CrNi14Ga in P4/mmm
functional: r²SCAN
DOS at the Fermi level: 0.94 per eV per atom

Mg5Pd6Si in Cmmm
functional: r²SCAN
DOS at the Fermi level: 0.37 per eV per atom

Ba4Zn3Ga in Pmm2
functional: r²SCAN
DOS at the Fermi level: 0.65 per eV per atom

Sr2Pd5Cu5 in Pmmm
functional: r²SCAN
DOS at the Fermi level: 0.30 per eV per atom

Ba3Si4 in Immm
functional: r²SCAN
DOS at the Fermi level: 0.54 per eV per atom

TiMnAl in Amm2
functional: r²SCAN
DOS at the Fermi level: 0.69 per eV per atom

SrAg3Ge in P4/nmm
functional: r²SCAN
DOS at the Fermi level: 0.41 per eV per atom

La2ScHfAs4 in P2/m
functional: r²SCAN
DOS at the Fermi level: 0.24 per eV per atom

Co3Pt2Ga8 in Cmmm
functional: r²SCAN
DOS at the Fermi level: 0.29 per eV per atom

BaCu2Ga in R-3m
functional: r²SCAN
DOS at the Fermi level: 0.45 per eV per atom

RhPt3Sb8 in R-3
functional: r²SCAN
DOS at the Fermi level: 0.27 per eV per atom

Ca2Ag9Zn3 in C222
functional: r²SCAN
DOS at the Fermi level: 0.35 per eV per atom

Ni2RuS4 in Imma
functional: r²SCAN
DOS at the Fermi level: 0.53 per eV per atom

Sc2PtAu in Pmc21
functional: r²SCAN
DOS at the Fermi level: 0.64 per eV per atom

CaNi2Si in Cmcm
functional: r²SCAN
DOS at the Fermi level: 0.37 per eV per atom

Mn2Pd8Al in C2/m
functional: r²SCAN
DOS at the Fermi level: 0.30 per eV per atom

Y4AlTe3 in Cmmm
functional: r²SCAN+rVV10
DOS at the Fermi level: 0.43 per eV per atom

MoFe4Al3 in P4/mmm
functional: r²SCAN
DOS at the Fermi level: 0.56 per eV per atom

Ni3Ir in C2/m
functional: r²SCAN
DOS at the Fermi level: 1.02 per eV per atom

Ti6AuAl5 in P2/m
functional: r²SCAN
DOS at the Fermi level: 0.55 per eV per atom

Ni2PtGa in P4/mmm
functional: r²SCAN
DOS at the Fermi level: 0.46 per eV per atom

Sc5Ni4Ga in P4/mmm
functional: r²SCAN
DOS at the Fermi level: 0.63 per eV per atom

La2Ga6Al in P-3m1
functional: r²SCAN
DOS at the Fermi level: 0.27 per eV per atom

CaNiSi2 in Cmcm
functional: r²SCAN
DOS at the Fermi level: 0.39 per eV per atom

Ca4Pt2Cu in R-3m
functional: r²SCAN
DOS at the Fermi level: 0.39 per eV per atom

HfNbSb in Pnma
functional: r²SCAN
DOS at the Fermi level: 0.45 per eV per atom

YNi3P2 in C2/m
functional: r²SCAN
DOS at the Fermi level: 0.67 per eV per atom

Ni15RhGe4 in P4/mmm
functional: r²SCAN
DOS at the Fermi level: 0.68 per eV per atom

W2SiP in P4mm
functional: r²SCAN
DOS at the Fermi level: 0.27 per eV per atom

Ti2MnPt3 in P4/mmm
functional: r²SCAN
DOS at the Fermi level: 0.42 per eV per atom

Mg2Ti3VS8 in Cm
functional: r²SCAN
DOS at the Fermi level: 0.19 per eV per atom

Zr2PtGa2 in C2/m
functional: r²SCAN
DOS at the Fermi level: 0.77 per eV per atom